| Compound | Symmetry | System | Theory | Result |
|---|---|---|---|---|
| FeV$_3$ | Pm-3n | -2.25% biaxial strain in (001), no Poisson relaxation | HSE06 | density of states within about 0.2 eV of the Fermi energy 0.531 states/eV per atom; elastic strain energy 24.75 meV per atom; ⟨σ$_∥$⟩ (tension positive) -15.37 GPa |
| NiAuSn4 | P21/c | (010) surface, 12.7 Å film | GAM | density of states within about 0.2 eV of the Fermi energy 0.493 states/eV per atom |
| CuYO$_3$ | R-3c | - | PBEsol | density of states within about 0.2 eV of the Fermi energy 0.245 states/eV per atom |
| Pt$_2$TaS$_3$Se$_3$ | Cm | 2D form, 2L | rVV10 | density of states within about 0.2 eV of the Fermi energy 0.526 states/eV per atom |
| AlGa$_3$N$_3$Sb | Cm | - | SCAN | density of states within about 0.2 eV of the Fermi energy 0.036 states/eV per atom |
| Sc$_4$Sb$_2$PSe | P4/mmm | - | HISS | density of states within about 0.2 eV of the Fermi energy 0.207 states/eV per atom; VRH shear modulus G 55.99 GPa; VRH-averaged elastic modulus E 137.8 GPa; elastic stiffness c11 192.0 GPa; elastic stiffness c12 29.95 GPa; elastic stiffness c13 32.77 GPa |
| CdSc2ZrO | P4/mmm | on the lattice of MgSc2ZrO | HISS | density of states within about 0.2 eV of the Fermi energy 0.541 states/eV per atom |
| InFe$_6$Sb | P4/mmm | - | SOGGA11 | density of states within about 0.2 eV of the Fermi energy 0.848 states/eV per atom; spin polarization P close to the Fermi level -20.71 %; highest spin moment of any atom 2.488 Bohr magnetons |
| CrB-type niobium monoboride | - | - | HSE06 | density of states within about 0.2 eV of the Fermi energy 0.205 states/eV per atom; average v$_F$ 6.541 10⁵ m/s |
| V$_2$Ti$_2$SiGe | I4mm | with the lattice vectors of Hf$_2$V$_2$SiGe | PBEsol | density of states within about 0.2 eV of the Fermi energy 0.631 states/eV per atom |
| TiAgB | Cmcm | +2.4% biaxial strain in the (100) plane, other dimensions held | SCAN | density of states within about 0.2 eV of the Fermi energy 0.434 states/eV per atom |
| RhSn2 | I4/mcm | on the lattice of CoSn2 | optB88-vdW | density of states within about 0.2 eV of the Fermi energy 0.343 states/eV per atom |